NiSO4·H2O [C2/c, monoclinic] by r2SCAN+U -> elastic tensor component C11 165 GPa, elastic tensor component C12 71.0 GPa, elastic tensor component C13 40.2 GPa, elastic tensor component C22 99.4 GPa, elastic tensor component C23 34.8 GPa, elastic tensor component C33 99.2 GPa